Calculated properties

compound	symmetry	system	expt.	theory	remark	result
Cs4PCl	R-3m	-	-	r2SCAN+rVV10 shifted to the HSE06 gap	-	theoretical onset above band gap 0.44 eV; onset of direct absorption at 10 per μm 1.57 eV; direct absorption at 589 nm 40 per μm; efficiency of an ideal solar cell 0.5 μm thick by direct absorption 11.1 %
Dy2CdGe2	P4/mbm	holes	-	r2SCAN with spin–orbit coupling	The undoped crystal's own electrons and holes change the coefficient by 10 μV/K or more up to 10²¹ per cm³ at 300 K, up to 10²¹ at 600 K and up to 10²¹ at 900 K, and the second set's often at heavier doping and lower temperature too. Those values hang on the overlap, and on giving electrons and holes the same relaxation time. r2SCAN can close a real gap. In the DFT code and without spin-orbit coupling, HSE06 gives these bands no gap	Seebeck coefficient at 300 K (doping 1e+18 per cm³) 0 μV/K; Seebeck coefficient at 300 K (doping 1e+19 per cm³) 0 μV/K; Seebeck coefficient at 300 K (doping 1e+20 per cm³) 0 μV/K; Seebeck coefficient at 300 K (doping 1e+21 per cm³) 0 μV/K
KLiReF6	P-31c	-	-	r²SCAN	-	sizes of spin moments (with spin-orbit coupling, Re) 1.46 μB; net spin moment (with spin-orbit coupling) 2.94 μB per formula unit
AgAuF4	I4/mcm, tetragonal	-	-	r²SCAN	-	rms displacement along one axis at 0 K (Ag) 0.046 Å; rms displacement along one axis at 0 K (Au) 0.035 Å; rms displacement along one axis at 0 K (F) 0.070 Å
Nb2O9Sr4	P63/m, hexagonal	-	-	r²SCAN	-	electron mass (in the ab plane) 2.9 m_e; electron mass (along c) 4.8 m_e
ZrN(100)/BaSiO3(001) interface	-	-	-	r2SCAN+rVV10 with HSE06 band edges	this method failed a lab check: a barrier's change between two metals on one substrate	electron barrier 0.149 eV; hole barrier 6.31 eV
tetragonal HfO3Sr	I4/mcm, tetragonal	Co_Hf, 1 in 6	undoped HfO3Sr (cubic perovskite, Pm-3m): band gap = 6.1 eV	HSE06	doubtful	theoretical widest gap near the Fermi level 2.085 eV
Zr2ZnN	Cmcm	-	-	HSE06	-	theoretical band gap 0.0 eV
Cr4MgMnSe8	F-43m, cubic	-	-	r²SCAN	-	shear modulus 29.1 GPa; Young's modulus 77.2 GPa; Poisson ratio 0.32; density 5.00 g/cm³; hydrostatic bulk modulus 73.1 GPa; universal anisotropy index 0.48
AuBa2Pt	Fm-3m, cubic	-	-	r²SCAN	-	absorption of a small sphere in water (400 to 700 nm) 14 μm²/μm³; absorption of a small sphere in water (700 to 1350 nm) 15 μm²/μm³
C4Cl3CoO4Si	R3, rhombohedral	at 3 GPa	-	GLLB-SC	-	theoretical band gap 5.9 eV
Ba4F17La3	P1, triclinic	O_F, site 1a at 0.06 0.29 0.96, in the growth that favours it most	-	r2SCAN with HSE06 band edges	-	formation energy with Fermi level at valence band top (charge 0) 1.66 eV; formation energy with Fermi level at valence band top (charge -1) 4.71 eV